Q: What does DFT-LDA give for Rh2Ru in Immm?
A: The cell volume V is 79.47 Å³ and the number of formula units Z is 2.

Task: estimate the rVV10 result for MoS3SeV in Pm.
Answer: unit cell volume 112.2 Å³, number of formula units Z 1 and volume per atom 18.69 Å³

Task: estimate the r2SCAN meta-GGA result for HgNbS2 in P-6m2.
Answer: volume of the conventional unit cell (4 atoms) 88.40 Å³

Q: What does r²SCAN+rVV10 give for Sb3Se6Y in P21/m?
A: The cell volume is 538.2 Å³, the number of formula units Z is 2 and the volume per atom is 26.91 Å³.

Task: estimate the SevenNet-l3i5 (machine-learned potential) result for CHfSiTa in R3m.
Answer: volume of the unit cell (hexagonal axes) 177.6 Å³ and number of formula units Z 3

Q: What does MACE-MPA-0 (machine-learned potential) give for SrLa2HfO6 in R3?
A: The unit cell volume (hexagonal axes) is 488.2 Å³ and the number of atoms in the cell is 30.

Task: estimate the r2SCAN meta-GGA result for CuOPdSb in P4/nmm.
Answer: volume of the conventional unit cell (Z = 2) 145.4 Å³

Q: What does PET-OMat-S (machine-learned potential) give for Ba3O9SrTa2 in P-3m1?
A: The unit cell volume (15 atoms) is 240.7 Å³.

Q: What does DFT-LDA give for As2Ga3Sb in P3m1?
A: The unit cell volume is 145.7 Å³ and the number of formula units Z is 1.

Q: What does GGA-PBEsol give for HgBeS2 in P3m1?
A: The volume of the conventional unit cell is 76.81 Å³ and the number of atoms in the cell is 4.

Q: What does r2SCAN meta-GGA give for Al2CaRu in P4/mmm?
A: The conventional cell volume is 72.48 Å³, the number of atoms in the cell is 4 and the volume per atom is 18.12 Å³.

Q: What does GGA-PBEsol give for CSi3 in P-6m2?
A: The conventional cell volume (8 atoms) is 115.7 Å³ and the volume per atom is 14.46 Å³.

Q: What does r2SCAN meta-GGA give for SrTl in Pm-3m?
A: The volume of the unit cell (Z = 1) is 67.37 Å³.

Task: estimate the r²SCAN+rVV10 result for AgBr6Ra2 in P21/c.
Answer: unit cell volume (18 atoms) 611.8 Å³ and volume per atom 33.99 Å³

Q: What does r2SCAN meta-GGA give for thallium(I) borohydride in P63mc?
A: The conventional cell volume is 156.5 Å³ and the number of atoms in the cell is 12.

Q: What does revTPSS give for Au4CaSn in F-43m?
A: The cell volume V (24 atoms) is 483.9 Å³.

Q: What does MACE-MPA-0 (machine-learned potential) give for AgSnBi in R-3m?
A: The volume of the unit cell (hexagonal axes, Z = 6) is 542.9 Å³.

Task: estimate the GGA-PBEsol result for TiVB2 in Amm2.
Answer: unit-cell volume 76.56 Å³ and number of atoms in the cell 8

Q: What does GFN1-xTB (tight binding) give for AgCl in F-43m?
A: The unit-cell volume is 221.5 Å³ and the number of formula units Z is 4.

Q: What does r²SCAN+rVV10 give for CoHf2Zr in Cmc21?
A: The volume of the unit cell is 305.0 Å³ and the number of atoms in the cell is 16.

Task: estimate the GGA-PBEsol result for CoCu in Pm-3m.
Answer: conventional cell volume (2 atoms) 21.73 Å³

Q: What does GGA-PBEsol give for Ba4Zr3Te10 in I4/mmm?
A: The unit cell volume (34 atoms) is 1211 Å³ and the volume per atom is 35.61 Å³.

Task: estimate the MACE-MPA-0 (machine-learned potential) result for ScInO3 in R3c.
Answer: cell volume (hexagonal axes) 378.7 Å³ and number of formula units Z 6

Q: What does GGA-PBEsol give for O9Sr3TiZr2 in Cmmm?
A: The volume of the unit cell (30 atoms) is 400.5 Å³ and the volume per atom is 13.35 Å³.